DFT results

1. amorphous GeAsTeSe (atomic ratio Ge:As:Te:Se = 27:15:26.7:31.3): r2SCAN+D3 (remark: a learned potential made the glass) calculated band gap Eg excluding band-tail states 1.243 eV
2. amorphous Sb19Ge17Ga14S50: HSE06 (remark: a learned potential made the glass) calculated band gap Eg excluding band-tail states 2.093 eV
3. amorphous SiSbTeSe (atomic ratio Si:Sb:Te:Se = 8:22:46.9:23.1): HSE06 (remark: a learned potential made the glass) calculated band gap Eg excluding band-tail states 1.533 eV